Simulation summary

When Zr<sub>3</sub>SiO [Cmcm, #63] is calculated with r²SCAN, the mean Bader charge (Zr) is 1.17 e, the mean Bader charge (Si) is -2.04 e and the mean Bader charge (O) is -1.49 e.

When YCr(BO<sub>3</sub>)<sub>2</sub> [R-3, #148] is calculated with r2SCAN+U, the mean Bader charge (Y) is 2.34 e, the mean Bader charge (Cr) is 1.95 e, the mean Bader charge (B) is 2.42 e and the mean Bader charge (O) is -1.52 e.

When SrBiMn<sub>2</sub>O<sub>6</sub> [I4mm, #107] is calculated with r2SCAN+U, the mean Bader charge (Sr) is 1.64 e, the mean Bader charge (Bi) is 1.93 e, the mean Bader charge (Mn) is 1.92 e and the mean Bader charge (O) is -1.23 e.

We ran r²SCAN on VO(AsO<sub>4</sub>) (vanadyl arsenate) [Cc, #9] and found that its mean Bader charge (V) is 2.36 e, its mean Bader charge (As) is 2.90 e and its mean Bader charge (O) is -1.05 e.

We ran r2SCAN+rVV10 on Fr<sub>2</sub>PdP [Amm2, #38] and found that its mean Bader charge (Fr) is 0.69 e, its mean Bader charge (Pd) is -0.50 e and its mean Bader charge (P) is -0.88 e.

When Y<sub>2</sub>GeP [Cmcm, #63] is calculated with r²SCAN, the mean Bader charge (Y) is 1.71 e, the mean Bader charge (Ge) is -1.44 e and the mean Bader charge (P) is -1.97 e.

When RhAl5 [Pmma] is calculated with r²SCAN, the mean Bader charge (Rh) is -4.62 e and the mean Bader charge (Al) is 0.92 e.

When Ni<sub>2</sub>IrZn [Cm, #8] is calculated with r²SCAN, the mean Bader charge (Ni) is 0.08 e, the mean Bader charge (Ir) is -0.57 e and the mean Bader charge (Zn) is 0.42 e.

We ran r2SCAN+rVV10 on C<sub>8</sub>H<sub>15</sub>FN<sub>6</sub>O<sub>4</sub>S [P-1, #2] and found that its mean Bader charge (C) is 0.98 e, its mean Bader charge (H) is 0.32 e, its mean Bader charge (O) is -1.30 e, its mean Bader charge (N) is -1.34 e, its mean Bader charge (S) is 1.30 e and its mean Bader charge (F) is -0.68 e.

When CuMgF<sub>6</sub> [R-3, #148] is calculated with r²SCAN, the mean Bader charge (Cu) is 1.87 e, the mean Bader charge (Mg) is 1.81 e and the mean Bader charge (F) is -0.61 e.

We ran r²SCAN on Ruddlesden-Popper Sr<sub>2</sub>ZrO<sub>4</sub> [I4/mmm, #139] and found that its mean Bader charge (Sr) is 1.60 e, its mean Bader charge (Zr) is 2.62 e and its mean Bader charge (O) is -1.46 e.

We ran r²SCAN on Sr<sub>2</sub>Pt<sub>4</sub>Ge<sub>3</sub>Bi [P-4m2, #115] and found that its mean Bader charge (Sr) is 1.45 e, its mean Bader charge (Pt) is -1.02 e, its mean Bader charge (Ge) is 0.29 e and its mean Bader charge (Bi) is 0.35 e.

When Sr<sub>4</sub>Ni [Pm-3m, #221] is calculated with r²SCAN, the mean Bader charge (Sr) is 0.62 e and the mean Bader charge (Ni) is -2.48 e.

We ran r2SCAN+rVV10 on In<sub>3</sub>Bi [P4/mmm, #123] and found that its mean Bader charge (In) is 0.10 e and its mean Bader charge (Bi) is -0.30 e.

When LaIrPdSn<sub>2</sub> [P4/nmm, #129] is calculated with r²SCAN, the mean Bader charge (La) is 1.62 e, the mean Bader charge (Ir) is -1.07 e, the mean Bader charge (Pd) is -1.07 e and the mean Bader charge (Sn) is 0.26 e.

We ran r²SCAN on Ca2Ir2ZnAl3 [Cm] and found that its mean Bader charge (Ca) is 1.39 e, its mean Bader charge (Ir) is -3.48 e, its mean Bader charge (Zn) is -0.09 e and its mean Bader charge (Al) is 1.42 e.